With DFT-r2SCAN, we obtain for intermetallic Y3Mg4Ag [P4/mmm] a logarithmic volume derivative of the magnetic moment of 0.46 and a bulk modulus of 46.8 GPa. Calculations on amorphous Hf51Si24Y19La6 oxide with r2SCAN+rVV10 (remark: a learned potential made the glass) yield a ρ of 6.85 g/cm³. Calculations on the rubidium silver vanadium telluride Rb2AgVTe4 [Fddd] with r2SCAN+rVV10 yield an electric field gradient V_zz at Rb of 1.05 ×10²¹ V/m², a rubidium electric field gradient (EFG) asymmetry parameter of 0.45, a Rb quadrupolar coupling magnitude of 3.38 MHz, a highest-frequency Rb NQR line of 1.75 MHz, an electric field gradient V_zz at Ag of -3.38 ×10²¹ V/m² and a silver electric field gradient (EFG) asymmetry parameter of 0.24. With DFT-r2SCAN, we obtain for Ge1 Hf1 Te3 [Pnma] a rigidity modulus of 10 GPa and a Young's modulus (Y) of 25 GPa. With r2SCAN+U+rVV10, we obtain for the indium vanadium chloride InVCl4 [C2/c] a N_V (300 K) of 7.1e+19 cm⁻³, a splitting between the top valence band and the next same-spin band of 0.27 eV and a separation of the valence-band edges of the two spin channels of 0.15 eV. Calculations on the lanthanum magnesium indium oxide LaMgIn4O8 [R3m] with DFT-r2SCAN yield a density of electronic states at ε_F of 0.11 per eV per atom. With DFT-r2SCAN, we obtain for K2ScIO6 [R-3m] a mean atoms-in-molecules (AIM) charge on K of 0.87 e, a mean atoms-in-molecules (AIM) charge on Sc of 2.10 e, a mean atoms-in-molecules (AIM) charge on I of 3.67 e and a mean atoms-in-molecules (AIM) charge on O of -1.25 e. Calculations on intermetallic Y2CoCu [Amm2] with DFT-r2SCAN yield a rigidity modulus of 24.7 GPa, a Young's modulus (Y) of 66.1 GPa, a transverse contraction ratio of 0.34, a mass density of 5.94 g/cm³, a bulk modulus of 66.4 GPa and a universal anisotropy factor A_U of 0.38. With DFT-PBEsol, we obtain for the (11-20) surface of bismuth gallium oxide BiGaO3 [R-3] (film thickness 10.3 Å) a calculated energy band gap of 2.6 eV. With GW (G₀W₀@PBEsol), we obtain for Al5PAsSb3 [Imm2] (at 3 GPa) a calculated energy band gap of 1.5 eV. With DFT-r2SCAN, we obtain for O7 S2 Zn2 [P-1] a 3d orbital population per Zn atom (occupied states) of 10, a centroid of the occupied Zn 3d PDOS (E_VBM = 0) of -5.03 eV, a 3p orbital population per S atom (occupied states) of 1.6, a centroid of the occupied S 3p PDOS (E_VBM = 0) of -6.02 eV, a 2p orbital population per O atom (occupied states) of 5.0 and a centroid of the occupied O 2p PDOS (E_VBM = 0) of -3.90 eV. With r2SCAN+rVV10, we obtain for Cl3 F3 N3 P3 [Cmc21] a hole effective mass along the a axis of 14 m0, an effective mass of holes in the c direction of 16 m0 and an effective mass of holes in the b direction of 24 m0. Calculations on Bi1 Br1 Ca1 S2 [C2/m] ((010) biaxial strain, ε_∥ = +3%, ε_⊥ = 0) with DFT-r2SCAN yield a lowest zone-center optical phonon frequency (negative if imaginary) of 29.26 cm⁻¹, an average high-frequency dielectric constant of 5.283 and a direction-averaged n(0) of 2.298. Calculations on chalcopyrite magnesium silicon phosphide with diffusion Monte Carlo on cohesion (with LDA's fixed nodes, against r2SCAN) yield a DMC correction to the cohesive energy of -0.03 eV per atom. Calculations on electron transport in titanium tin oxide TiSn2O4 [P42/mbc] with r2SCAN with spin–orbit coupling (remark: The undoped crystal's own electrons and holes change the coefficient by 10 μV/K or more up to 10¹⁸ per cm³ at 900 K, and the second set's often at heavier doping and lower temperature too. Those values hang on the gap, and on giving electrons and holes the same relaxation time. r2SCAN usually makes a gap too narrow) yield a Seebeck coefficient (1e+18 cm⁻³ doping, 300 K) of -589 uV/K, a Seebeck coefficient (1e+19 cm⁻³ doping, 300 K) of -393 uV/K, a Seebeck coefficient (1e+20 cm⁻³ doping, 300 K) of -215 uV/K and a Seebeck coefficient (1e+21 cm⁻³ doping, 300 K) of -97 uV/K. With DFT-r2SCAN, we obtain for the radium gold indium oxide Ra2AuInO4 [P4/mmm] an electron effective mass m* of 0.28 m0. Calculations on Br4 S9 V4 [P4/nmm] with r2SCAN+rVV10 yield a B/G of 1.90, a v_l of 3.00 km s⁻¹, a S-wave velocity V_S of 1.67 km s⁻¹, an average sound speed v_avg of 1.86 km s⁻¹, a θ_Debye of 190 K and a minimum phonon thermal conductivity of 0.42 W m⁻¹ K⁻¹. With DFT-r2SCAN, we obtain for intermetallic Ga3Sn4 [C2/m] a density of electronic states at ε_F of 0.45 per eV per atom. Calculations on the barium uranium oxide Ba2UO5 [C2/c] with DFT-r2SCAN yield a mass density of 6.73 g/cm³, an energy relative to competing phases of -26 meV/atom and a cohesive energy E_c of 6.34 eV per atom. Calculations on the V_In-Sn_In complex in zinc blende indium(III) phosphide [F-43m] with DFT-r2SCAN (remark: Sn_In–v_In can rearrange into a lower defect; v_In can rearrange into a lower defect) yield a binding energy E_b for (Sn_In–V_In) (q = -1) formed from Sn_In (q = +1) + V_In (q = -2) (positive = bound) of 0.68 eV and a binding energy E_b for (Sn_In–V_In) (q = -2) formed from Sn_In (q = +1) + V_In (q = -3) (positive = bound) of 0.90 eV. With DFT-r2SCAN, we obtain for intermetallic Ti3NiZn2 [P4mm] a volume per atom of 15 A^3/atom. Calculations on intermetallic MnIr3Al2 [P4/mmm] with DFT-r2SCAN (remark: not the ground state) yield a formation enthalpy of -0.9 eV per atom. With DFT-r2SCAN, we obtain for the (0001) surface of intermetallic Ca2Ni7 [R-3m] (Ca termination above 3 Ni) an E_vac − E_F of 2.1 eV. With DFT-HSE06, we obtain for the bismuth magnesium oxide BiMgO3 [R3] a calculated energy band gap of 2.0 eV. With DFT-r2SCAN, we obtain for intermetallic SrScMg2 [P4/mmm] a nearest-neighbour Sc–Mg distance of 3.15 angstrom and a nearest-neighbour Sr–Mg distance of 3.61 angstrom. Calculations on the cesium rubidium bromide CsRb4Br5 [I4/mmm] with PET-OMat-S (machine-learned potential) yield a K_0 of 12 GPa. With r2SCAN+U, we obtain for the calcium lanthanum manganese oxide Ca2LaMn2O7 [Cmcm] a total magnetic moment per atom of 0.0 Bohr magnetons per atom. Calculations on Cu_Ga in ZB gallium(III) arsenide with DD-RSH-CAM (remark: further charges may be stable) yield an emission FWHM at 300 K for hole capture in charge state -2 of 0.27 eV. With HSE06 with spin-orbit coupling where it matters, at 300 K, we obtain for β-NaFeO2-type zinc germanium nitride an n-type DOS effective mass m_d* at the HSE06 level of 0.22 m0. With DFT-r2SCAN, we obtain for the thallium copper titanium telluride TlCuTiTe3 [Cmcm] (remark: the magnetic order is undecided) a total magnetic moment per atom of 0.0 Bohr magnetons per atom. Calculations on intermetallic Ca4AgAu2 [Cm] with DFT-r2SCAN yield a Fermi-level density of states g(E_F) in the presence of SOC of 0.56 per eV per atom. With DFT-r2SCAN, we obtain for MnSnSb [Fddd] a calculated E_gap with SO coupling of 0.00 eV.